[r2SCAN+rVV10 with HSE06 band edges] Cu2HgGeTe2Se2 (space group C2), Se on Te's site, in the growth that favours it most: defect formation energy at mid-gap = 0.09 eV
[DFT-r2SCAN] Rb2SrP2O7 (space group C2/c): m_e* at 14° from the ab-plane normal = 0.46 mₑ, electron m* at 14° relative to the a axis = 0.50 mₑ, b-axis electron effective mass = 0.51 mₑ
[DFT-r2SCAN] Ir1 N4 Zr6 (space group Cmcm): Re(ε) at 633 nm = -7.5, imaginary dielectric function ε_2(633 nm) = 18
[DFT-r2SCAN] ordered LaIr2Sn0.5Si1.5 (space group P-4m2): total DOS at the Fermi energy calculated with SOC = 0.41 per eV per atom